Calculated properties

We ran r²SCAN + SOC on ordered TlI$_{0.8}$Cl$_{0.2}$ (space group I4, #79) and found that its bandgap (r2SCAN, SOC included) is 2.06 eV.
We ran r²SCAN + SOC on TaNaSiO$_5$ (space group C2/c, #15) and found that its bandgap (r2SCAN, SOC included) is 4.33 eV.
We ran r²SCAN + SOC on LaN (space group Pmmn, #59) and found that its bandgap (r2SCAN, SOC included) is 0.26 eV.
We ran r²SCAN + SOC on C6H11N3 (space group C2/c) and found that its bandgap (r2SCAN, SOC included) is 4.48 eV.
When ordered Rb$_{0.5}$Na$_{0.5}$F (space group P4/nmm, #129) is calculated with r²SCAN + SOC, the bandgap (r2SCAN, SOC included) is 6.45 eV.
When Sc$_2$Ba$_2$O$_5$ (space group Pnma, #62) is calculated with r²SCAN + SOC, the bandgap (r2SCAN, SOC included) is 3.17 eV.
We ran r²SCAN + SOC on RhInMgO$_4$ (space group P4$_1$22, #91) and found that its bandgap (r2SCAN, SOC included) is 1.29 eV.
When CsAuI2Br (space group I4/mmm) is calculated with r²SCAN + SOC, the bandgap (r2SCAN, SOC included) is 0.47 eV.
When Nb$_2$Sr$_3$O$_8$ (space group R$\bar{3}$m, #166) is calculated with r²SCAN + SOC, the bandgap (r2SCAN, SOC included) is 4.96 eV.
We ran r²SCAN + SOC on HfK$_2$Se$_3$ (space group C2/m, #12) and found that its bandgap (r2SCAN, SOC included) is 2.23 eV.
When RaPbS$_2$O$_8$ (space group Pmc2$_1$, #26) is calculated with r²SCAN + SOC, the bandgap (r2SCAN, SOC included) is 4.44 eV.
When C$_9$H$_8$N$_4$ (space group P4$_2$/n, #86) is calculated with r²SCAN + SOC, the bandgap (r2SCAN, SOC included) is 6.19 eV.